Calculated properties

We ran r2SCAN on Ca2RuP4 (Pbca) and found that its bulk elastic modulus is 90 GPa.